Simulation summary

Task: estimate the HSE06 result for InGeS3 [C2/m, #12].
Answer: computed layer band gap 1.71 eV

Q: What does HSE06 give for AsP [P21/m, #11]?
A: The computed layer band gap is 2.16 eV.

Q: What does HSE06 give for Ga2MnCl8 [Pc, #7]?
A: The computed layer band gap is 5.33 eV.

Task: estimate the HSE06 result for GdOAt [P4/nmm, #129].
Answer: computed layer band gap 3.82 eV

Q: What does HSE06 give for CrOF [Pmmn, #59]?
A: The computed layer band gap is 4.11 eV.

Q: What does HSE06 give for Sb2OSe2 [C2/m, #12]?
A: The computed layer band gap is 2.21 eV.

Task: estimate the HSE06 result for As2Te3O11 [P-1, #2].
Answer: computed layer band gap 5.09 eV

Q: What does HSE06 give for PuPS4 [P-1, #2]?
A: The computed layer band gap is 2.81 eV.

Q: What does r2SCAN+rVV10 give for ZrTe2 [R-3m]?
A: The computed layer band gap is 0.00 eV.

Q: What does HSE06 give for NaGa(NH2)4 (sodium tetraamidogallate) [P21/c, #14]?
A: The computed layer band gap is 4.59 eV.

Task: estimate the HSE06 result for NaCl·H2O [Pmma, #51].
Answer: computed layer band gap 4.74 eV

Task: estimate the HSE06 result for GaBiY2S6 [P21/m, #11].
Answer: computed layer band gap 1.34 eV

Task: estimate the r2SCAN+rVV10 result for UHTeBr [R3m, #160].
Answer: computed layer band gap 0.00 eV and computed layer gap of one spin 1.85 eV

Q: What does r2SCAN+rVV10 give for BiMo2O7(O3) [P21/m]?
A: The computed layer band gap is 1.76 eV, the computed layer least direct gap within one spin is 2.27 eV and the computed layer band gap with spin-orbit coupling is 1.75 eV.

Q: What does HSE06 give for Pd(NO3)2 (palladium(II) nitrate) [P21/c, #14]?
A: The computed layer band gap is 3.66 eV.

Task: estimate the HSE06 result for ZnIn2TeS3 [P2/m].
Answer: computed layer band gap 1.80 eV

Q: What does r2SCAN+rVV10 give for Bi2Ir [C2/m, #12]?
A: The computed layer band gap is 0.00 eV.

Q: What does HSE06 give for SbS2 [C2/m, #12]?
A: The computed layer band gap is 2.15 eV.

Q: What does HSE06 give for Bi4P6S18 [P21/c, #14]?
A: The computed layer band gap is 2.83 eV.

Task: estimate the HSE06 result for WTe2 [P63/mmc].
Answer: computed layer band gap 1.48 eV